formula  space group  theory  cell volume (6 atoms) [Å³]
C11b Cr2Al  #139  TM  73.22